Computed values

Ba₂CdTaO₆ [No. 225]
functional: r2SCAN+D3
volume of the conventional unit cell (Z = 4): 582.8 Å³

BaLa₂O₄ [No. 166]
functional: r2SCAN+U
volume of the conventional unit cell (hexagonal axes, 21 atoms): 374.6 Å³

Hf₂SeS₃ [No. 6]
functional: PET-OMat-S+D3(BJ) (machine-learned potential)
volume of the conventional unit cell: 270.8 Å³
number of formula units Z: 2
volume per atom: 22.57 Å³

BaCoSbH₂ [No. 194]
functional: r2SCAN
volume of the conventional unit cell: 172.0 Å³
number of formula units Z: 2

TiHf₂V [No. 216]
functional: AM05
volume of the conventional unit cell (16 atoms): 287.9 Å³
volume per atom: 17.99 Å³

MgTiGa₂ [No. 123]
functional: MACE-MPA-0 (machine-learned potential)
volume of the conventional unit cell (Z = 1): 65.72 Å³
volume per atom: 16.43 Å³

HgZnSe₂ [No. 115]
functional: rev-vdW-DF2
volume of the conventional unit cell: 105.5 Å³
number of formula units Z: 1

TaSe2 [P63/mmc]
functional: r2SCAN+rVV10
volume of the conventional unit cell: 134.3 Å³
number of atoms in the cell: 6

Pd4Pt4Si [Cm]
functional: PBEsol
volume of the conventional unit cell: 260.6 Å³
number of formula units Z: 2

TiCu [No. 51]
functional: SevenNet-0 (machine-learned potential)
remark: doubtful: it relaxed to a cell whose proportions differ from the given one's by over 8%
volume of the conventional unit cell (Z = 2): 58.13 Å³
volume per atom: 14.53 Å³

AgIn4Ga5 [C2]
functional: r2SCAN
volume of the conventional unit cell: 430.2 Å³
number of formula units Z: 2
volume per atom: 21.51 Å³

rutile-type ZrO₂
functional: PBEsol
volume of the conventional unit cell (Z = 2): 76.40 Å³

zinc-blende CdS [No. 216]
functional: PBEsol
volume of the conventional unit cell (Z = 4): 198.4 Å³
volume per atom: 24.81 Å³

PdIn₃ [No. 63]
functional: r2SCAN
volume of the conventional unit cell: 366.2 Å³
number of formula units Z: 4

Li₂HgSiTe₄ [No. 121]
functional: r2SCAN+rVV10
volume of the conventional unit cell: 479.0 Å³
number of formula units Z: 2

ordered Hf₀.₅Zr₀.₅O₂ [No. 115]
functional: SCAN
volume of the conventional unit cell: 66.40 Å³
number of atoms in the cell: 6
volume per atom: 11.07 Å³